Simulation summary

According to r²SCAN+rVV10, KAgTeI6 in P312, no. 149 has a formation enthalpy of -0.47 eV/atom.